First-principles data

r²SCAN predicts that Hf2FePtSb2 [No. 122] has a frequency of the strongest IR mode of 255 cm-1, a maximum IR mode intensity of 1266 km/mol, a ΣI_IR of 3020 km/mol and a highest polar LO phonon frequency of 293 cm-1.